- cotunnite-type BaBrCl: r2SCAN+rVV10 E_form -2.8 eV/atom